{"compound": "Al0.3125Ga0.6875P/Al0.625Ga0.375P on GaP(001)", "method": "HSE06 + spin-orbit coupling", "CBO (Al0.625Ga0.375P relative to Al0.3125Ga0.6875P) [eV]": -0.195, "VBO (Al0.3125Ga0.6875P relative to Al0.625Ga0.375P) [eV]": 0.183, "calculated band gap of Al0.3125Ga0.6875P [eV]": 2.218, "calculated band gap of Al0.625Ga0.375P [eV]": 2.206}
{"compound": "Au2 Mg1 Pt1", "space_group": "P4/mmm, No. 123", "method": "DFT (r2SCAN)", "average Bader volume of Mg [Å^3]": 5.3, "average Bader volume of Pt [Å^3]": 20.6, "average Bader volume of Au [Å^3]": 19.8}
{"compound": "Zr2Mo3Ir", "space_group": "P63/mmc", "method": "DFT (r2SCAN)", "volume [Å^3/atom]": 17.8}
{"compound": "Be1 Rb2 Te2", "space_group": "Ibam, No. 72", "method": "r²SCAN+rVV10", "occupation n_4p per Rb atom": 6.0, "occupied Rb 4p band center relative to the valence band maximum [eV]": -11.11, "occupation n_5s per Te atom": 1.7, "occupied Te 5s band center relative to the valence band maximum [eV]": -9.86, "occupation n_5p per Te atom": 4.8, "occupied Te 5p band center relative to the valence band maximum [eV]": -1.35}
{"compound": "zircon-type hafnium(IV) silicate", "system": "complex of P incorporated on the Si sublattice and antisite Si on the Hf sublattice", "method": "hybrid DFT (HSE06)", "(1+/0) donor level above the valence band [eV]": 5.02, "donor ionization energy (1+/0) [eV]": 2.22, "acceptor ionization energy (0/1-) [eV]": 5.13, "(0/1-) acceptor level below the conduction band [eV]": 2.11}
{"compound": "Ce3 Dy1 K4 S8", "space_group": "R-3m, No. 166", "method": "r²SCAN+rVV10", "electron effective mass m* [mₑ]": 1.10}
{"compound": "Pt4 Si3 Zn1", "space_group": "Pm, No. 6", "system": "(011) surface plane", "method": "DFT (r2SCAN)", "surface energy [J m-2]": 1.37}
{"compound": "Ac8 O19 Ru4", "space_group": "P-4, No. 81", "method": "DFT (r2SCAN)", "bulk modulus B [GPa]": 110}
{"compound": "Bi1 Li4 Se8 Y3", "space_group": "R-3m, No. 166", "method": "DFT (r2SCAN)", "frequency of the highest phonon mode [1/cm]": 309, "maximum longitudinal phonon frequency at the Gamma point [1/cm]": 308, "centroid of the phonon DOS [1/cm]": 138, "Debye temperature from the first moment of the phonon density of states [K]": 265, "widest gap in the phonon density of states [1/cm]": 0, "phonon zero-point energy EZP [meV atom⁻¹]": 25.7}
{"compound": "ScTi3Co4", "space_group": "P4/mmm", "method": "DFT (r2SCAN)", "magnetization M [μB per atom]": 0.36}
{"compound": "NbV2Al", "space_group": "I4/mmm", "method": "RPA@r²SCAN", "formation energy from the elements [eV per atom]": -0.13}
{"compound": "Na2CdCl4", "space_group": "C2/m", "method": "DFT-PBEsol", "electron effective mass m* [mₑ]": 0.38}
{"compound": "Cu1 Ir1 La4", "space_group": "P2_1/m, No. 11", "method": "DFT (r2SCAN)", "plasma frequency ωp [eV]": 2.77, "rms Fermi velocity ⟨v_F²⟩^(1/2) [×10⁵ m/s]": 2.73, "product of resistivity and mean free path [×10⁻¹⁶ Ω m²]": 19.1, "ħω_p,min [eV]": 2.32, "maximum plasma frequency [eV]": 3.26, "ρλ product along the best axis [×10⁻¹⁶ Ω m²]": 14.2}
{"compound": "Al1 C1 Mg1", "space_group": "R-3m, No. 166", "method": "r²SCAN+rVV10", "wavelength at the reflectance minimum [nm]": 460, "reflectivity at the bottom of the spectral dip [%]": 21}
{"compound": "Eu1 I6 U1", "space_group": "C2/c, No. 15", "system": "(110) surface plane, I termination above Eu", "method": "r²SCAN+rVV10", "work function Φ [eV]": 5.10}
{"compound": "Al1 Ba2 Cr1 Te5", "space_group": "Cmc2_1, No. 36", "method": "r²SCAN+rVV10", "average Bader volume of Ba [Å^3]": 28.2, "average Bader volume of Al [Å^3]": 8.4, "average Bader volume of Cr [Å^3]": 13.4, "average Bader volume of Te [Å^3]": 44.4}